Calculated properties

Task: estimate the HSE06 result for the (110) facet of NaCl-type NaBr (film thickness 6.3 Å).
Answer: VBM depth below vacuum 6.61 eV

Q: What does WC give for the (11-20) surface of In2NP [P3m1] (7.8 Å film)?
A: The VBM depth below vacuum is 5.25 eV.